crystal; symmetry; system; functional; vacuum work function [eV]
RhAg2Zn5; I4/mmm; (100) surface plane, 3.9 Å film; LDA; 4.05